[GGA-PBE] Zn4S3O (space group P-43m): unit cell volume = 144.0 Å³, number of atoms in the cell = 8